Calculated properties

Task: estimate the DFT-r2SCAN result for Ti2VCN2 [#156].
Answer: unit cell volume (Z = 1) 56.06 Å³